First-principles data

PET-OMat-S (machine-learned potential) predicts that Hf3Ti2N5 (hafnium titanium nitride) in #139 has a unit cell volume of 219.6 Å³ and a number of formula units Z of 2.
PET-OMat-S (machine-learned potential) predicts that Ga2Al4AsSb5 in #156 has a cell volume V (Z = 1) of 348.1 Å³.
r²SCAN+rVV10 predicts that Mg2CdTe3 (magnesium cadmium telluride) in #156 has a conventional cell volume of 202.7 Å³, a number of atoms in the cell of 6 and a volume per atom of 33.79 Å³.
vdW-DF3-opt1 gives ZrPdIn2 in P4/mmm a volume of the unit cell (4 atoms) of 77.26 Å³.
r²SCAN+rVV10 gives Sr2PCl in #141 a unit cell volume of 466.4 Å³ and a number of atoms in the cell of 16.
LDA gives BNbO4 in F-43m a cell volume V of 429.7 Å³ and a number of formula units Z of 4.
CHGNet 0.3.0 (machine-learned potential) gives Ba2NF in P-3m1 a unit-cell volume (Z = 1) of 95.32 Å³ and a volume per atom of 23.83 Å³.
r²SCAN+rVV10 predicts that C6H8N2O6 in #15 has a cell volume (Z = 4) of 753.3 Å³.
WC predicts that MoP2 (molybdenum phosphide) in #12 has a cell volume (12 atoms) of 174.3 Å³ and a volume per atom of 14.53 Å³.
PBEsol gives NiAg2Al5 intermetallic in #25 a unit cell volume of 121.7 Å³ and a number of atoms in the cell of 8.
PET-MAD-S 1.6 (machine-learned potential) predicts that InAlB2As4 in #160 has a volume of the unit cell (hexagonal axes) of 463.5 Å³ and a number of formula units Z of 3.
r2SCAN predicts that Ti2Rh4AlGe (titanium rhodium aluminum germanide) in #129 has a unit-cell volume of 225.1 Å³, a number of formula units Z of 2 and a volume per atom of 14.07 Å³.